Computed values

Formula & Symmetry & Functional & Result \\
\hline
C14 YOs$_2$ & - & PBEsol & total magnetic moment 0.00 μB/formula unit \\
GeSiO$_4$ & I$\bar{4}$ & r2SCAN0 & net magnetic moment 0.00 μB per formula unit \\